Simulation summary

tetragonal Ag2CuTaTe4 in P-42m, no. 111 was studied in r2SCAN+rVV10, where its formation energy from the elements equals -0.25 eV per atom.
Within r2SCAN meta-GGA, rhombohedral SrSc2O in R-3m, no. 166 is found to have a formation energy from the elements of -1.27 eV per atom.
Within r2SCAN meta-GGA, orthorhombic SrCa2Rh in Cmcm, no. 63 is found to have a formation energy from the elements of -0.26 eV per atom.
tetragonal HgZn3Si4As8 in P-4, no. 81 was studied in r2SCANh, where its formation energy from the elements equals -0.23 eV per atom.
Within LAK, monoclinic TiGeN2O in Cc, no. 9 is found to have a formation energy from the elements of -1.35 eV per atom.
tetragonal BaGe2 (barium digermanide) in I4/mmm, no. 139 was studied in MACE-MPA-0 (machine-learned potential), where its formation energy from the elements equals -0.29 eV per atom.
CuAlTe2 in R3m was studied in r2SCAN meta-GGA, where its formation energy from the elements equals -0.35 eV per atom.
Within r2SCAN+SOC, tetragonal Mg2PbSe4 in I-42m, no. 121 is found to have a formation energy from the elements of -0.85 eV per atom.